DFT results

In4N3P (space group Cm) by PBEsol -> unit cell volume (16 atoms) 282.9 Å³
4H-zinc(II) selenide by SevenNet-0 (machine-learned potential) -> unit cell volume 189.4 Å³, number of atoms in the cell 8
Ca3Ag2In (space group P4/mmm) by r²SCAN -> cell volume (Z = 1) 156.5 Å³
HfSn2GeO8 (space group Cmm2) by SevenNet-l3i5 (machine-learned potential) -> cell volume V (24 atoms) 285.8 Å³